DFT results

With r²SCAN, we obtain for scandium hafnium nitride (ScHf6N) in C2/c a mean ε2 of the transitions between bands from 800 to 2500 nm of 30.1, a mean absorption of a small sphere in water from 700 to 1350 nm of 5.0 μm² per μm³ and a mean absorption of a small sphere in water from 400 to 700 nm of 13.7 μm² per μm³.
With r²SCAN, we obtain for the Ti-Nb-Cu compound TiNbCu in P4/nmm a mean ε2 of the transitions between bands from 800 to 2500 nm of 38.2, a mean absorption of a small sphere in water from 700 to 1350 nm of 3.8 μm² per μm³ and a mean absorption of a small sphere in water from 400 to 700 nm of 12.7 μm² per μm³.
With r²SCAN, we obtain for Y2SbSe in Pmmn a mean ε2 of the transitions between bands from 800 to 2500 nm of 2.8, a mean absorption of a small sphere in water from 700 to 1350 nm of 19.4 μm² per μm³ and a mean absorption of a small sphere in water from 400 to 700 nm of 11.7 μm² per μm³.
Calculations on the Sr-Ca-Pd compound SrCaPd in P21/c with r²SCAN yield a mean ε2 of the transitions between bands from 800 to 2500 nm of 32.2, a mean absorption of a small sphere in water from 700 to 1350 nm of 7.2 μm² per μm³ and a mean absorption of a small sphere in water from 400 to 700 nm of 40.5 μm² per μm³.